formula & space group & theory & result \\
\hline
Pd$_5$Hg & P3m1, trigonal & PET-OMAD-S (machine-learned potential) & volume of the conventional unit cell (Z = 2) 184.9 Å³ \\
Ti$_2$NbV & Imm2, orthorhombic & r2SCAN & volume of the conventional unit cell 135.1 Å³; number of atoms in the cell 8 \\
hexagonal Laves phase YOs$_2$ & - & RPBE & unit-cell volume 220.6 Å³; number of atoms in the cell 12 \\
BaZn(CO$_3$)F$_2$ & P6$_3$/m, hexagonal & r²SCAN+rVV10 & conventional cell volume (Z = 2) 195.8 Å³; volume per atom 12.24 Å³ \\
TlNbF8 & Amm2 & SCAN+rVV10 & unit cell volume (20 atoms) 259.4 Å³; volume per atom 12.97 Å³ \\
Cd$_3$MgZn$_2$Te$_6$ & P31m, trigonal & PBEsol & conventional cell volume (12 atoms) 382.6 Å³ \\
Cu4SnP10 & R3m & r2SCAN & unit-cell volume (hexagonal axes) 814.5 Å³; number of atoms in the cell 45; volume per atom 18.10 Å³ \\
Mo$_5$As$_4$ & I4/m, tetragonal & PET-OMAD-S (machine-learned potential) & conventional cell volume 297.9 Å³; number of formula units Z 2; volume per atom 16.55 Å³ \\